DFT results

At the rSCAN level, InAu₃ in Fm-3m (remark: doubtful: it includes the strain energy of another functional's geometry) shows a mixing energy relative to Au and In in the Im-3m structure of -136.5 meV per atom.